Calculated properties

Q: What does r2SCAN+U give for Y2NiSiO6 (space group I-42d, No. 122)?
A: The computed smallest direct gap is 4.12 eV.

Q: What does r2SCAN+U give for CoTi3Sn2(PO4)6 (space group P1, No. 1)?
A: The computed smallest direct gap is 2.41 eV and the computed energy gap including spin-orbit interaction is 2.40 eV.

Q: What does HSE06 hybrid DFT give for Ca2OCl2 (space group P2_1/c, No. 14)?
A: The computed smallest direct gap is 5.78 eV.

Task: estimate the HSE06 hybrid DFT result for NH4RbSO4 (space group Pnma, No. 62).
Answer: computed smallest direct gap 7.05 eV and computed energy gap including spin-orbit interaction 7.05 eV